Simulation summary

| Crystal | Space group | Functional | Middle plasma frequency divided by the lowest |
|---|---|---|---|
| BrCLa | C2/m | r2SCAN | 9.8 |